According to r2SCAN, the (10-10) surface of Ge4Se3Te in No. 156 has a surface energy of 0.3 J/m².
At the r2SCAN level, the (310) surface of Ga2GeMn2 in No. 12 shows a work function of 4.5 eV.
At the r2SCAN level, Au6BaSi2 in No. 123 shows a mean interband ε2 from 800 to 2500 nm of 19.
According to r2SCAN, brookite titanium dioxide has an elastic constant (C11) of 316 GPa, an elastic constant (C12) of 177 GPa, an elastic constant (C13) of 153 GPa, an elastic constant (C22) of 313 GPa, an elastic constant (C23) of 165 GPa and an elastic constant (C33) of 323 GPa.
According to r²SCAN+rVV10 shifted to the HSE06 gap, K2PmS4Y in No. 10 has a refractive index at long wavelengths of 2.16, an electronic permittivity of 4.66, a refractive index at 589 nm of 2.26, a birefringence at long wavelengths of 0.107, a birefringence at 589 nm of 0.136 and a Abbe number of 15.
At the r2SCAN level, NbN in Fm-3m shows a colour CIELAB (L*) of 96, a colour CIELAB (a*) of -1, a colour CIELAB (b*) of 2 and a colour CIELAB (C*) of 2.
According to r2SCAN, FK5O16Pr4Si4 in No. 82 has an electron density of states mass of 0.86 m_e, an effective density of conduction states at 300 K of 2e+19 per cm³, a distance to the next conduction band of 0.06 eV, a hole mass of 13 m_e, a hole density of states mass of 13 m_e and an effective density of valence states at 300 K of 1.1e+21 per cm³.
According to r2SCAN, MoO6W in No. 38 has a largest shear thickness coupling k2 of 4.7 %, a largest clamped film e31f of 0.43 C/m² and a largest harvesting figure of 1.9 GPa.
According to PBEsol, Al2Cu2S3Te in No. 5 has a lowest optical phonon at the zone centre (negative if imaginary) of 69.41 cm⁻¹.
According to r²SCAN+rVV10, I6TeTl2 in No. 14 has a gap slope with pressure of -127 meV/GPa, a calculated gap slope with log volume of 2.07 eV, a calculated least direct gap slope with log volume of 2.28 eV and a hydrostatic bulk modulus of 16.3 GPa.
At the r²SCAN+rVV10 level, K2Mg3S4 in No. 13 shows an energy of formation of -1.6 eV per atom.
At the r2SCAN level, PdTa2 in No. 69 shows a unscreened plasma energy of free electrons of 5.78 eV, a least unscreened plasma energy over polarisations of 5.02 eV, a lowest plasmon of 15.69 eV, a plasmonic quality −ε1/ε2 at 633 nm of 0.12, a sunlight absorbed by an opaque piece of 36 % and a daylight through a 10 nm film of 17 %.